First-principles data

HSE06 hybrid DFT gives the point defect Al(Zn) in YZn3N3 (P63/mmc) (2c site (1/3, 2/3, 0.25)) a charge-state transition level (1+/0) referenced to the VBM of 1.84 eV and a charge-state transition level (1+/0) under the CBM of 0.00 eV.
r2SCAN+U predicts that CaCoNpO6 (P-31c) has an electron DOS effective mass of 21 m₀, an effective density of states for electrons at T = 300 K of 2.3e+21 cm⁻³, an energy offset of the second conduction band from the first of 0.00 eV, a m_h* of 3.0 m₀, a m_dh* of 4.6 m₀ and an effective density of states for holes at T = 300 K of 2.4e+20 cm⁻³.
r2SCAN meta-GGA predicts that isoferroplatinum (FePt3) has a mean α_L (1000 K) of 10.4 ppm/°C and a mean α_L (1300 K) of 10.5 ppm/°C.
r2SCAN meta-GGA predicts that W3IrB3 (Cmcm) has a 58.4 nm reflectivity calculated with time-dependent DFT of 35.9 %, a 30.4 nm reflectivity calculated with time-dependent DFT of 0.48 %, a TDDFT absorption depth at 58.4 nm of 5.1 nm and a TDDFT absorption depth at 30.4 nm of 18.4 nm.
r2SCAN meta-GGA predicts that Ba2AlGe2 (P42/mmc) has a formation energy from the elements of -0.27 eV per atom.
BLYP gives MoNi5 (Cmmm) (remark: doubtful: it includes the strain energy of another functional's geometry) a formation energy from the elements of 0.01 eV per atom.
r2SCAN meta-GGA gives PtIn4 (P4/mmm) an ε″ (interband, 0.5 eV) of 54, an ε″ (interband, 0.75 eV) of 31, an ε″ (interband, 1 eV) of 27, an ε″ (interband, 1.25 eV) of 22, an ε″ (interband, 1.5 eV) of 19 and an ε″ (interband, 2 eV) of 18.
r2SCAN+rVV10 predicts that C4H12AuN (P4/nmm) has a formation energy from the elements of -0.04 eV per atom.